DFT results

At the DFT (r2SCAN) level, Sr2Pd2Si3Ge3 (space group #5) shows an avg. distance from Si to its 4 NNs of 2.540 Å and an avg. distance from Ge to its 4 NNs of 2.580 Å.